DFT-r2SCAN predicts that N₂Nd₄Se₃ in C2/c has a conduction-band density-of-states effective mass of 1.7 m_e, an effective density of states for electrons at T = 300 K of 5.5e+19 per cm³, a gap to the next-higher conduction band of 0.66 eV, an effective mass of holes of 1.1 m_e, a density of states effective mass of holes of 2.3 m_e and an effective valence band density of states (300 K) of 8.6e+19 per cm³.
v2-sregTM gives the (010) surface of AcLaS4 in Cm (10.3 Å film) an E_vac − E_CBM of 2.75 eV.
r2SCAN+U predicts that Cr2UO6 in P-31m (at 300 K) has a median mean free path (MFP) of heat-conducting phonons of 96 nm, a median v_g of heat-carrying phonons of 3.3 km s⁻¹ and a median lifetime of the phonons responsible for heat conduction of 25 ps.
DFT-r2SCAN gives B₈Ge₂Y₅ in P4/mbm a Re ε_r at 633 nm wavelength of 5.6 and an ε″(633 nm) of 13.
HSE06+SOC gives CB electrons in scheelite-type lutetium orthovanadate in I4₁/a a Seebeck coefficient at 600 K and a carrier concentration of 1e+18 cm⁻³ of -722 uV/K, a Seebeck coefficient at 600 K and a carrier concentration of 1e+19 cm⁻³ of -524 uV/K, a Seebeck coefficient at 600 K and a carrier concentration of 1e+20 cm⁻³ of -329 uV/K and a Seebeck coefficient at 600 K and a carrier concentration of 1e+21 cm⁻³ of -159 uV/K.
Stillinger-Weber (force field) gives CdHg4Se3STe in C2221 (-2% biaxial strain in the (010) plane) a volume per atom of 27.9 Å³/atom.
r2SCAN+rVV10 shifted to the HSE06 gap predicts that pharmacolite (CaHAsO₄·2H₂O) has a direct absorption edge (α = 1 μm⁻¹) of 6.63 eV, a calculated absorption onset relative to the band gap of 0.30 eV, a direct absorption edge (α = 10 μm⁻¹) of 7.30 eV, an α_dir(589 nm) of 0.00 per μm and an ideal PCE at 0.5 μm absorber thickness (direct transitions only) of 0.0 %.
DFT-r2SCAN predicts that La₂NiZn in R3m has an in-plane ρλ product of 16.79 10⁻¹⁶ Ω m² and a ρλ along the c-axis of 29.25 10⁻¹⁶ Ω m².
DFT-r2SCAN gives B₄Rh₄Sr in P4₂/n (remark: metallic, and in good metals electrons carry most of the heat) a bulk-to-shear modulus ratio of 2.36, a longitudinal sound velocity of 6.36 km s⁻¹, a v_t of 3.31 km s⁻¹, a mean acoustic wave velocity of 3.70 km s⁻¹, a Debye temperature θ_D of 472 K and a κ_ph,min of 1.3 W m⁻¹ K⁻¹.
r2SCAN with HSE06 band edges predicts that zirconium on the barium site in cubic barium zirconate (remark: further charges may be stable) has a number of unpaired electrons (q = +2) of 0.00 and a number of unpaired electrons (q = +1) of 1.
DFT-r2SCAN predicts that zinc arsenide in P4₂/nmc has a CBM effective mass of 0.14 m_e.
DFT-r2SCAN predicts that Ge₂Mn₂Mo₂TaV in P4̄m2 (2 + 2 superlattice) (remark: doubtful: it includes the strain energy of another functional's geometry) has a formation energy of -0.05 eV/atom.
r2SCAN+rVV10 gives Ra(OH)2·H2O in Pmc21 an in-plane electron mass of 0.42 m_e, a conduction-band density-of-states effective mass of 0.41 m_e, an effective density of states for electrons at T = 300 K of 6.6e+18 per cm³, a gap to the next-higher conduction band of 1.56 eV, an effective mass of holes of 1.8 m_e and a hole effective mass parallel to the layers of 1.4 m_e.
DFT-r2SCAN predicts that Pr7Pt3 in P63mc has a mean atoms-in-molecules (AIM) charge on Pr of 0.94 e and a mean atoms-in-molecules (AIM) charge on Pt of -2.19 e.
r2SCAN+rVV10 gives O₆P₄S₄ in I4̄c2 a K_0 of 10 GPa.
r2SCAN+SOC gives CB electrons in Al₂CS in P4̄m2 (remark: The undoped crystal's own electrons and holes change the coefficient by 10 μV/K or more up to 10¹⁸ per cm³ at 900 K, and the second set's often at heavier doping and lower temperature too. Those values hang on the gap, and on giving electrons and holes the same relaxation time. r2SCAN usually makes a gap too narrow. HSE06 gives these bands a gap of 1.18 eV) a maximum S²σ/τ at 300 K of 2.2 ×10¹⁰ W/(m K² s), a maximum S²σ/τ at 600 K of 6.0 ×10¹⁰ W/(m K² s) and a maximum S²σ/τ at 900 K of 11 ×10¹⁰ W/(m K² s).
r2SCAN+rVV10 predicts that orthorhombic FeAl₆ (111) on a cubic Na₃OCl (100) substrate, fit 2 has a shortest nearest-neighbor distance across the interface of 1.81 Å and an interfacial dipole energy of 2.68 eV.
DFT-r2SCAN predicts that F₅FrS in Pnma has an energy above hull (E_hull) of 0.0 meV/atom, a ρ of 4.18 g/cc and a formation energy with SOC of -2.117 eV/atom.
DFT-HSE06 gives platinum(II) sulfide in P4₂/m a softest optical mode frequency at q = 0 (negative if unstable) of 85.44 1/cm.
DFT-r2SCAN gives B₅CaF₃O₇ in Cmc2₁ a percent change in lattice parameter a per 1% change in volume of 0.18, a per cent change in b-axis length for a unit-cell volume change of 1 per cent of 0.34 and a relative change in cell parameter c (%) for a relative volume change of 1% of 0.48.
DFT-r2SCAN predicts that Ca3Ni8Au in R3m has a magnetic polarization J of 0.18 T and a DOS spin polarization at E_F of -63 %.
DFT-r2SCAN predicts that F₆MgRb₄ in R3̄c has an elastic constant C11 of 50.5 GPa, an elastic constant C12 of 20.3 GPa, an elastic constant C13 of 16.1 GPa, an elastic constant C33 of 78.5 GPa, an elastic constant C44 of 15.6 GPa and an elastic constant C14 of -1.6 GPa.
DFT-r2SCAN gives the (10-12) surface of SrCuAs in P63/mmc (ending in CuAs over 2 Sr) an out-of-plane displacement of outer arsenic atoms (positive away from the slab centre) of -0.13 Å and an out-of-plane displacement of outer copper atoms (positive away from the slab centre) of -0.23 Å.
r2SCAN+rVV10 gives cubic ZnTe (110) on a tetragonal CuInSe₂ (101) substrate, fit 2 an interface separation energy of 0.305 J m⁻², a shortest nearest-neighbor distance across the interface of 2.48 Å and an interfacial dipole energy of -0.403 eV.
r2SCAN+SOC gives CdSSeZn in P3m1 (remark: The undoped crystal's own electrons and holes change the coefficient by 10 μV/K or more up to 10¹⁸ per cm³ at 900 K, and the second set's often at heavier doping and lower temperature too. Those values hang on the gap, and on giving electrons and holes the same relaxation time. r2SCAN usually makes a gap too narrow. HSE06 gives these bands a gap of 1.53 eV) a Seebeck tensor component S_aa at 600 K without doping of -508 uV/K, a Seebeck tensor component S_aa at 900 K without doping of -356 uV/K, a c-axis Seebeck coefficient α_c (undoped, T = 600 K) of -884 uV/K and a c-axis Seebeck coefficient α_c (undoped, T = 900 K) of -614 uV/K.
DFT-HSE06 predicts that the (110) surface of CaCu2O4 in I41/a (ending in half a plane of Ca over O, from the bulk band edges) has a valence band maximum below the vacuum level of 7.01 eV.
DFT-r2SCAN gives Nb2RuMo4 in R3m an ab-plane electron-phonon resistivity at 300 K of 32.04 uOhm cm, a ρ_ph(300 K) along c of 28.23 uOhm cm, an EPC constant λ of 0.601 and a conduction-electron mean free path at 300 K of 4.679 nm.
DFT-r2SCAN predicts that Fe₈LaSi₅ in I4/mcm has a volume per atom of 13.4 Å³/atom.
DFT-r2SCAN gives NiAs-type titanium monoselenide an elastic constant C11 of 129 GPa, an elastic constant C12 of 22.1 GPa, an elastic constant C13 of 63.3 GPa, an elastic constant C33 of 217 GPa and an elastic constant C44 of 105 GPa.
PBEsol+SOC gives RaTe₃ in P4̄2₁m a C33 of 44.71 GPa, a C44 of 30.24 GPa, a Poisson's ratio (Voigt–Reuss–Hill average) of 0.228, a longitudinal sound velocity v_l (polycrystalline) of 2.782 km s⁻¹, a transverse acoustic velocity v_T in polycrystalline form of 1.652 km s⁻¹ and a θ_D from elastic constants of 167.3 K.
DFT-r2SCAN predicts that V2CoPt8 in C2/m has a magnetic moment of 0.04 μ_B/atom.
r2SCAN+rVV10 predicts that PtTe₅ in Cmmm has a Drude plasma frequency of 5.95 eV, a √⟨v_F²⟩ of 13.6 ×10⁵ m/s, a figure of merit ρ_0λ of 19.0 ×10⁻¹⁶ Ω m², an ω_p,min of 0.91 eV, a largest principal plasma frequency of 10.21 eV and a product of resistivity and electron mean free path along the most favourable axis of 6.46 ×10⁻¹⁶ Ω m².